First-principles data

When Cl6HIrRb (Pm) is calculated with r²SCAN+rVV10, the distance to the convex hull is 47 meV/atom, the atomization energy per atom is 3.10 eV/atom, the density ρ is 3.56 g cm⁻³, the energy of formation including the spin-orbit interaction is -1.046 eV/atom and the atomisation energy per atom including spin-orbit effects is 3.01 eV/atom. When CrNb14Ti (Cmmm) is calculated with DFT (r2SCAN), the Ti atomic magnetic moment μ(Ti) is -0.72 μB and the Cr atomic magnetic moment μ(Cr) is 2.73 μB. When BaInMg2Si (I4mm) is calculated with DFT (r2SCAN), the modulus of rigidity is 34.5 GPa, the elastic modulus is 82.2 GPa, the Poisson ratio is 0.19, the density ρ is 4.08 g cm⁻³, the hydrostatic bulk modulus is 44.3 GPa and the universal anisotropy index A^U is 0.26. We ran DFT (r2SCAN) on Ca4Fe (Pm-3m) and found that its minimum optical phonon frequency ω_min at the Γ point (imaginary modes negative) is 54.08 1/cm. We ran r²SCAN + SOC on C5H3CuIN3S (P21/c) and found that its VB spin splitting is 0.00 meV, its spin-splitting coefficient αVB is 0.00 eV Å, its spin splitting of the conduction band is 0.00 meV and its spin-splitting parameter α of the conduction band is 0.00 eV Å. When RuO4 (C2/c) (at 3 GPa) is calculated with DD-PBE0, the calculated minimum vertical band gap is 4.871 eV. When Cl4CrCs2 (I4/mmm) is calculated with r²SCAN+U+rVV10, the stiffness coefficient c11 is 38.1 GPa, the stiffness coefficient c12 is 16.0 GPa, the stiffness coefficient c13 is 12.2 GPa, the stiffness coefficient c33 is 48.1 GPa, the stiffness coefficient c44 is 2.2 GPa and the stiffness coefficient c66 is 15.1 GPa. We ran DFT (r2SCAN) on Ca2IrSi3 (Fmmm) and found that its bare intraband plasma frequency ħω_p is 3.53 eV, its lowest principal unscreened plasma frequency is 1.62 eV, its lowest-energy plasmon is 14.47 eV, its solar absorptivity of the opaque material is 50 %, its daylight transmittance of a 10 nm film is 44 % and its hyperbolic spectral bandwidth Δ(ħω) is 0.01 eV. We ran DFT (r2SCAN) on olivine Fe2GeS4 and found that its electron occupation of the 3d subshell per iron atom is 6.4, its barycentre of the filled part of the Fe 3d band referenced to the valence band edge Ev is -3.15 eV, its electron occupation of the 4s subshell per germanium atom is 1.2, its barycentre of the filled part of the Ge 4s band referenced to the valence band edge Ev is -10.93 eV, its electron occupation of the 4p subshell per germanium atom is 2.2 and its electron occupation of the 3p subshell per sulfur atom is 4.8. When a native Te interstitial in AgInTe2 (I-42d) (in the growth that favours it most) is calculated with r²SCAN+rVV10 with HSE06 band edges, the defect formation energy at mid-gap is 1.62 eV. When tetragonal Pd4Se(100) on top of cubic ZnS(110) is calculated with r²SCAN+rVV10 (remark: this method failed a lab check: work of separation), the W_sep is 1.77 J/m². We ran hybrid DFT (HSE06) on ZnIn16Al14SiP32 (P1) and found that its calculated Eg (with SOC) is 2.22 eV. We ran DFT (r2SCAN) on GeLaZn (I41md) and found that its average Bader volume per La atom is 23.6 Å3, its average Bader volume per Zn atom is 19.5 Å3 and its average Bader volume per Ge atom is 26.2 Å3. When GeSiTi (Amm2) (-0.75% biaxial strain in the (010) plane) is calculated with DFT (PBEsol), the average volume per atom is 14.6 Å3/atom. We ran r²SCAN+U+rVV10 on Cl6CrPbTl2 (P-1) and found that its magnitude of the Cr quadrupole coupling constant is 25.1 MHz and its highest Cr NQR frequency is 12.6 MHz. We ran DFT (r2SCAN) on NbSn2 (Fddd) and found that its Nb–Nb nearest-neighbor distance is 2.85 Å and its minimum niobium–tin bond distance d_min is 2.87 Å.